Computed values

Within hybrid DFT (HSE06), Pd3Al (Pm-3m) is found to have a volume of the conventional unit cell of 58.08 Å³ and a number of atoms in the cell of 4.
SrRh4Sb2 (I4/mcm) was studied in r2SCAN+rVV10, where its conventional cell volume (Z = 4) equals 535.9 Å³ and its volume per atom equals 19.14 Å³.
TaNb2N3 (R32) was studied in DFT-PBE, where its cell volume V (hexagonal axes, 18 atoms) equals 196.0 Å³.
Sr2UZnO6 (Fm-3m) was studied in DFT-PBEsol, where its volume of the conventional unit cell equals 553.3 Å³ and its number of atoms in the cell equals 40.